First-principles data

| Formula | Space group | System | Functional | Remark | Result |
|---|---|---|---|---|---|
| HfSnS2Te2 | P-3m1 | neutral Sn-on-Te antisite, 24-atom cell, from the pure elements | MACE-MPA-0 (machine-learned potential) | doubtful: it includes the strain energy of another functional's geometry | E_f 1.58 eV |
| ReMnB8 | P2/m, monoclinic | - | DFT-LDA | - | magnetization M 0.05 μB per atom |